Computed values

We ran MACE-MPA-0 (machine-learned potential) on SnInAg (space group P2/m) and found that its unit cell volume is 144.7 Å³ and its number of atoms in the cell is 6.

When Li2GeOS2 (space group Cmc2_1) is calculated with r2SCAN, the unit cell volume (24 atoms) is 407.3 Å³.

We ran r2SCAN on SnMo3V4 (space group P4/mmm) and found that its volume of the conventional unit cell (8 atoms) is 119.8 Å³.

When LiBaAgSiTe4 (space group I-4) is calculated with HSE06+D3, the unit cell volume (16 atoms) is 471.5 Å³ and the volume per atom is 29.47 Å³.

When MoTi3N4 (space group P-6m2) is calculated with r2SCAN, the volume of the conventional unit cell is 77.93 Å³ and the number of formula units Z is 1.

When CoNiAgAl3 (space group I4/mmm) is calculated with r2SCAN, the unit cell volume is 313.0 Å³, the number of atoms in the cell is 24 and the volume per atom is 13.04 Å³.

When CdS (space group R3m) is calculated with PET-OMat-S+D3(BJ) (machine-learned potential), the unit-cell volume (hexagonal axes) is 756.6 Å³ and the number of formula units Z is 15.

When Cd3PbTe4 (space group R3m) is calculated with PBEsol, the volume of the unit cell (hexagonal axes, Z = 3) is 885.4 Å³ and the volume per atom is 36.89 Å³.